With r²SCAN+rVV10, we obtain for the (001) surface of Co2Ge in P4/nmm (5.8 Å film) a workfunction of 4.68 eV.
Calculations on hexagonal EuIn2P2 (0001) in P6_3/mmc (top layer In, then P) with r²SCAN+rVV10 yield a workfunction of 4.29 eV.
Calculations on antiperovskite Mn3RhN (310) in Pm-3m with r2SCAN meta-GGA yield a workfunction of 3.91 eV.
Calculations on the (101) surface of BaNi2Ge2 in I4/mmm (ending in Ge over Ni) with r2SCAN meta-GGA yield a workfunction of 4.16 eV.
Calculations on orthorhombic TiCoSi (001) in Pnma (top layer Ti, then Si) with r2SCAN meta-GGA yield a workfunction of 3.57 eV.
Calculations on rhombohedral RbHf3N4 (0001) in R-3m with r2SCAN meta-GGA yield a workfunction of 2.53 eV.
Calculations on trigonal Ba2LaFe3O9 (01-12) in P-3m1 (top layer a half-occupied layer of O, then LaFeO) with r2SCAN meta-GGA yield a workfunction of 4.34 eV.
With r2SCAN meta-GGA, we obtain for orthorhombic W3Ag (010) in Immm (slab thickness = 4.4 Å) a workfunction of 4.42 eV.
Calculations on a (10-10) slab of hexagonal trititanium aluminide (Ti3Al) in P6_3/mmc (top layer TiAl, then 2 Ti) with r2SCAN meta-GGA yield a workfunction of 4.14 eV.
Calculations on hexagonal TiNbMo2N4 (11-20) in P-6m2 (slab thickness = 4.3 Å) with DFT (PBEsol) yield a workfunction of 3.78 eV.
With DFT (PBEsol), we obtain for a (001) film of TiZnBi (about 14 Å thick ({001} on the underlying tetragonal axes), with Sn for the outermost Bi) a workfunction of 4.31 eV.
Calculations on hexagonal IrPd5 (11-20) in P-6m2 (slab thickness = 6.8 Å) with r2SCAN meta-GGA yield a workfunction of 4.78 eV.
With r2SCAN meta-GGA, we obtain for the (111) surface of YAgSn2 in P4/mmm a workfunction of 4.01 eV.
With r2SCAN meta-GGA, we obtain for a (331) slab of cubic iron mononitride (FeN) in F-43m (top layer Fe, then N) a workfunction of 4.11 eV.
Calculations on cubic Ti6IrZn (210) in Pm-3 with r2SCAN meta-GGA yield a workfunction of 3.96 eV.
Calculations on orthorhombic Ga8Ge (001) in Fmmm (top layer 3 Ga, then 3 Ga) with r2SCAN meta-GGA yield a workfunction of 4.14 eV.
Calculations on orthorhombic TiV2Cr (015) in Immm with r2SCAN meta-GGA yield a workfunction of 3.78 eV.
With DFT (PBEsol), we obtain for the (001) surface of NbSiAs in P4/nmm a workfunction of 4.99 eV.
With r2SCAN meta-GGA, we obtain for the (001) surface of Li4Sn3 in Immm a workfunction of 2.88 eV.
With r2SCAN meta-GGA, we obtain for tetragonal SmCoGa5 (100) in P4/mmm (top layer a half-occupied layer of Ga, then SmCoGa2) a workfunction of 4.25 eV.
With r2SCAN meta-GGA, we obtain for tetragonal Ta7Nb2Pb2 (001) in I4/mmm a workfunction of 4.18 eV.
With r2SCAN meta-GGA, we obtain for trigonal AgIrSbO6 (10-10) in P-31c (top layer a half-occupied layer of Ag2O4, then IrSb) a workfunction of 6.49 eV.
With HSEsol, we obtain for trigonal Fe2Ga3 (0001) in P-3m1 (slab thickness = 14.6 Å) a workfunction of 4.76 eV.
Calculations on cubic Y4ON3 (210) in Pm-3m (top layer Y2N2, then Y2ON) with r2SCAN meta-GGA yield a workfunction of 1.87 eV.